DFT results

Crystal; Symmetry; Method; Gain of a spin spiral over the lowest collinear order [meV per magnetic atom]; Angle from collinear of the spiral's nearest spins that turn [°]; Twist of the spin spiral [° per nm]
orthorhombic RbGd2CuTe4; #63; DFT-r2SCAN; 0.0; 0.00; 0